DFT results

crystal	symmetry	functional	result
Mg3HgSe2Te2	Amm2	MACE-MPA-0 (machine-learned potential)	unit cell volume 503.2 Å³; number of formula units Z 2
Al3As2N	P3m1, #156	HSE	unit cell volume (Z = 2) 220.0 Å³
HfIrSi	P-62m, #189	DFT-LDA	unit cell volume 137.0 Å³; number of atoms in the cell 9; volume per atom 15.23 Å³
matlockite-type barium chlorofluoride	-	GGA-PBE	unit cell volume 143.9 Å³; number of formula units Z 2
BiLaRb2Te4	P2/m, #10	BLYP	unit cell volume 350.6 Å³; number of formula units Z 1
LiTlHfF6	P-31c	r²SCAN	unit cell volume 305.1 Å³; number of atoms in the cell 18
Be2SnZn2Se5	Imm2	HSE	unit cell volume (20 atoms) 447.0 Å³; volume per atom 22.35 Å³
In4TeS3	Pm	r²SCAN	unit cell volume 218.3 Å³; number of atoms in the cell 8